Calculated properties

Within r²SCAN+U, a random alloy of Ni$_x$Ca$_{1-x}$Nb$_2$O$_6$ (x = 0.25) (space group No. 60) is found to have an energy of formation of -3.07 eV/atom.
Within PET-MAD-S 1.6 (machine-learned potential), cesium tantalum iodide (CsTaI$_3$) (space group No. 194) is found to have an energy of formation of -0.85 eV/atom.
zinc tantalum oxide (Zn$_3$Ta$_2$O$_8$) (space group No. 15) was studied in r²SCAN+D3(BJ)-ATM, where its energy of formation equals -2.45 eV/atom.
Within r²SCAN+rVV10, the cesium lanthanum cerium sulfide Cs2LaCeS4 (space group P2/m, monoclinic) is found to have an energy of formation of -2.16 eV/atom.
Within DFT-r2SCAN, Hf3C2S (space group P63/mmc) is found to have an energy of formation of -1.36 eV/atom.
Within DFT-r2SCAN, intermetallic CeCd$_2$ (space group No. 191) is found to have an energy of formation of -0.36 eV/atom.
intermetallic CaAg$_3$Al$_5$ (space group No. 63) was studied in DFT-r2SCAN, where its energy of formation equals -0.13 eV/atom.
K$_5$AsS$_4$Br$_2$ (space group No. 38) was studied in r²SCAN+rVV10, where its energy of formation equals -1.30 eV/atom.
Within DFT-r2SCAN, zirconium tantalum nitride (Zr$_3$TaN$_4$) (space group No. 166) is found to have an energy of formation of -1.71 eV/atom.
BeGeSi$_2$As$_2$ (space group No. 36) was studied in DFT-r2SCAN, where its energy of formation equals -0.17 eV/atom.
iron cobalt aluminum silicide (Fe$_2$Co$_4$AlSi) (space group No. 166) was studied in DFT-r2SCAN, where its energy of formation equals -0.43 eV/atom.
cobalt sulfide (Co$_3$S$_4$) (space group No. 227) was studied in revPBE, where its energy of formation equals -0.35 eV/atom. Measurements on Co3S4 (Fd-3m) find a formation enthalpy of -347.5 kJ/mol, or -0.5145 eV/atom (linnaeite, 298 K).